1. hexagonal NbPbS₂ [P6₃/mmc, hexagonal]: r2SCAN meta-GGA volume of the conventional unit cell 177.1 Å³, number of formula units Z 2
2. trigonal O₃Ti₅Zr [P31m, trigonal]: r2SCAN meta-GGA volume of the conventional unit cell 115.4 Å³, number of atoms in the cell 9, volume per atom 12.82 Å³
3. monoclinic HfMg₂O₄ [C2/m, monoclinic]: WC volume of the conventional unit cell (Z = 2) 180.3 Å³
4. hexagonal EuKNa₃Sn₆ [P6₃/mmc, hexagonal]: PBE+U volume of the conventional unit cell (22 atoms) 695.0 Å³
5. tetragonal NbTe₄ [P4/mcc, tetragonal]: HSE06 hybrid DFT volume of the conventional unit cell (Z = 2) 294.1 Å³
6. trigonal Al₆CuNiTi₄ [P3̄m1, trigonal]: DFT (PBEsol) volume of the conventional unit cell (Z = 1) 176.6 Å³
7. triclinic Ge₃S₄Se₄Si [P1, triclinic]: SevenNet-l3i5+D3(BJ) (machine-learned potential) volume of the conventional unit cell 295.5 Å³, number of formula units Z 1
8. Ba2Au3Ge [Pmm2]: r2SCAN meta-GGA volume of the conventional unit cell 169.1 Å³, number of atoms in the cell 6
9. LaPt [Cmcm]: HSE06+D3 volume of the conventional unit cell (Z = 4) 190.5 Å³
10. rhombohedral Mo₂V₃ [R3̄m, rhombohedral]: TM volume of the conventional unit cell (hexagonal axes, 15 atoms) 212.1 Å³
11. tetragonal Hf₃O₈Zr [I4̄2m, tetragonal]: SevenNet-l3i5 (machine-learned potential) volume of the conventional unit cell 273.3 Å³, number of formula units Z 2
12. monoclinic Br₈CdMgSb₄Si [Cm, monoclinic]: r2SCAN+rVV10 volume of the conventional unit cell 1960 Å³, number of formula units Z 4